Calculated properties

Q: What does PET-OMAD-S (machine-learned potential) give for CuO (P42/mmc)?
A: The lowest zone-center optical phonon frequency (negative if imaginary) is 162.6 1/cm, the orientation-averaged linear thermal expansion coefficient αL(300 K) is 5.773 ppm/°C, the macroscopic Grüneisen parameter at 300 K is 0.753, the Cp(300 K) is 41.22 J/(mol K) and the entropy at 298.15 K is 46.90 J/(mol K).
Experiment gives CuO (C2/c) a linear thermal expansion coefficient of 9.3 10⁻⁶/K (mean) and a heat capacity of 42.2 J/(mol K) (298 K, printed as molar C_V). Experiment gives CuO (phase not stated) a standard entropy of 42.6 J/(mol K) (from free-energy function at 298.15 K).

Q: What does r²SCAN give for IrFeMn6 (P4/mmm)?
A: The formation energy relative to the convex hull is 23 meV/atom, the cohesive energy Ec is 4.05 eV atom⁻¹, the total DOS at the Fermi energy is 0.41 per eV per atom, the bare electronic specific heat coefficient γ is 7.76 mJ/(mol K²), the mass density is 8.79 g/cc and the formation energy with SOC is -0.156 eV atom⁻¹.

Task: estimate the r²SCAN result for Ga2NiCo2 (Cmcm).
Answer: formation energy relative to the convex hull 54 meV/atom, cohesive energy Ec 4.15 eV atom⁻¹, total DOS at the Fermi energy 0.47 per eV per atom, bare electronic specific heat coefficient γ 5.60 mJ/(mol K²) and mass density 8.99 g/cc

Task: estimate the first-order quasi-harmonic phonons in HSE06 (with r2SCAN's k-mesh correction) result for orthorhombic ZnCu2SiS4.
Answer: coefficient of linear thermal expansion αL at 300 K, averaged over directions (HSE06 hybrid functional) 10.9 ppm/°C, mean linear thermal expansion coefficient from 300 to 1000 K calculated with HSE06 12.0 ppm/°C, average Grüneisen parameter at 300 K (HSE06) 1.26, HSE06 thermal pressure coefficient at 300 K 2.49 MPa/K, Reuss bound on the bulk modulus at 300 K calculated with the HSE06 hybrid functional 73.8 GPa and isobaric molar heat capacity at 300 K using the HSE06 hybrid functional 177.6 J/(mol K)

Q: What does r²SCAN give for Rh2Sr5Sb (I4/mcm)?
A: The formation energy relative to the convex hull is 0.0 meV/atom, the cohesive energy Ec is 3.35 eV atom⁻¹, the total DOS at the Fermi energy is 0.42 per eV per atom, the bare electronic specific heat coefficient γ is 7.92 mJ/(mol K²), the mass density is 5.01 g/cc and the formation energy with SOC is -0.549 eV atom⁻¹.

Task: estimate the r2SCAN+U, harmonic, at constant volume result for Ni4Pr8O17 (C2) (element: O).
Answer: harmonic isochoric heat capacity at 298 K from r2SCAN with a Hubbard U correction 597 J/(mol K)

Task: estimate the r2SCAN, harmonic, at constant volume result for Th3LaN4 (Cmmm) (element: Th).
Answer: constant-volume heat capacity at 298 K (r2SCAN, harmonic approximation) 179.2 J/(mol K)

Task: estimate the r2SCAN+rVV10 result for C16H24AgKN4O12 (I4/m).
Answer: constant-volume heat capacity (Cv, 50 K) 162 J/(mol K), constant-volume heat capacity (Cv, 100 K) 302 J/(mol K), constant-volume heat capacity (Cv, 200 K) 470 J/(mol K), constant-volume heat capacity (Cv, 298 K) 615 J/(mol K), constant-volume heat capacity (Cv, 600 K) 934 J/(mol K) and constant-volume heat capacity (Cv, 1000 K) 1143 J/(mol K)